First-principles data

- TiRhAs (Pnma, #62), neutral Rh vacancy, under rhodium-rich conditions: r2SCAN meta-GGA defect formation energy without geometry optimisation 1.55 eV, net moment change 0.0 Bohr magnetons
- C₆H₆NNaO₃S (P2₁/c, #14): HSE06 hybrid DFT theoretical band gap 4.1 eV
- AlMo4S8 (F-43m): r2SCAN meta-GGA bulk modulus 98 GPa
- Pb2CoTeO6 (R-3): r²SCAN+U dNN(Te–O) 1.93 Å, dNN(Co–O) 2.12 Å, dNN(Pb–O) 2.58 Å
- Mo₃NiPt₂ (Cmmm, #65): r2SCAN meta-GGA mean atomic volume 14 Å³/atom
- FeH₂I₅ (P2₁/m, #11): r²SCAN+U+rVV10 energy above the convex hull 94 meV per atom, volumetric mass density 4.04 g/cc, ΔEf with SOC -0.058 eV atom⁻¹
- NbSeI (R3m, #160): r²SCAN+rVV10 Pugh's ratio B/G 1.63, speed of longitudinal sound waves 3.66 km s⁻¹, transverse sound velocity 2.12 km s⁻¹, average elastic wave velocity vm 2.36 km s⁻¹, characteristic Debye temperature Θ 235 K, minimum lattice contribution to the thermal conductivity 0.49 W/m-K
- CuAlSnSe₄ (I4̄, #82), Cu vacancy, at the defect's most favorable μ limit: r²SCAN+rVV10 with HSE06 band edges ΔEf(q = 0) with the Fermi energy at the VBM 0.97 eV, ΔEf(q = -1) with the Fermi energy at the VBM 1.04 eV
- magnesium hexafluoroarsenate (P1̄, #2): HSE06 hybrid DFT theoretical band gap 7.7 eV
- Ag2VO2(AsO4) (P-1), electrons: HSE06 + spin-orbit coupling (S²σ/τ)_max at T = 300 K 15 ×10¹⁰ W/(m K² s), (S²σ/τ)_max at T = 600 K 24 ×10¹⁰ W/(m K² s), (S²σ/τ)_max at T = 900 K 28 ×10¹⁰ W/(m K² s)
- Ti₅SnN (C2/m, #12): r2SCAN meta-GGA volumetric mass density 5.65 g/cc, ΔE vs. competing phases 51 meV per atom, E_coh 5.27 eV atom⁻¹, density of states at the Fermi level 0.57 per eV per atom
- Ba₂AuGa₂ (C2/c, #15): r2SCAN meta-GGA elastic constant C44 14.3 GPa, elastic constant C55 25.7 GPa, elastic constant C66 17.1 GPa, elastic constant C15 3.0 GPa, elastic constant C25 2.9 GPa, elastic constant C35 -7.9 GPa
- PbC₂N₂S₂ (P1̄, #2): rVV10 lowest Γ-point phonon frequency excluding acoustic modes (imaginary reported as negative) 24.79 cm-1
- Mg₆RuO₈ (Fm3̄m, #225): r2SCAN meta-GGA energy above the convex hull 38 meV per atom, E_coh 5.20 eV atom⁻¹, volumetric mass density 4.13 g/cc
- Li₂Hf₂IrPtAlSn (011̄5) (R3m, #160): r2SCAN meta-GGA (remark: may be polar) surface energy σ 1.7 J/m2
- ScCu₆Si₂ (P4/mmm, #123): r2SCAN meta-GGA rigidity modulus 48 GPa, tensile modulus 129 GPa
- strontium digermanide (R3̄m, #166): GGA-PBEsol second-order elastic constant C13 21.99 GPa, second-order elastic constant C33 116.9 GPa, second-order elastic constant C44 38.32 GPa, orientationally averaged unscreened plasma frequency 2.071 eV, intraband plasma energy for polarisation parallel to the c axis 2.591 eV, (ρλ)_avg over directions 61.44 10⁻¹⁶ Ω m²
- Ca₄BiAsO (I4mm, #107): HSE06 + spin-orbit coupling S (undoped, τ ∝ 1/DOS, 600 K) -168 uV/K, S (undoped, τ ∝ 1/DOS, 900 K) -141 uV/K
- Mg₃₀MnTiO₃₂ (P4/mmm, #123): r²SCAN+U μ_Mn 4.20 Bohr magnetons, μ_Ti -1.34 Bohr magnetons
- YPdCd₂ (Cmcm, #63): r2SCAN meta-GGA ΔEf -0.6 eV atom⁻¹
- Hf₃Ir₅B₂ (P4/mbm, #127): r2SCAN meta-GGA ΔEf -0.9 eV atom⁻¹
- zincospiroffite (Zn₂Te₃O₈), Sm-on-Te substitution, frac. coords [0.14, 0.2, 0.05], Wyckoff symbol 8f: r²SCAN with HSE06 band edges (remark: further charges may be stable) unpaired electron count excluding 4f shells at charge +1 0.00, unpaired electron count excluding 4f shells at charge 0 1, unpaired electron count excluding 4f shells at charge -1 0.00
- Ag₄Au₅ (I4/mmm, #139): r2SCAN meta-GGA CIE L* 94, CIE a* -7, b* (CIELAB color) 40, metric chroma C*ab 40
- CsKAu₂Cl₈ (C2, #5), +3% shear deformation between [010] and [001]: r2SCAN meta-GGA (remark: doubtful) harmonic mean of the directional hole effective masses 6.577 m₀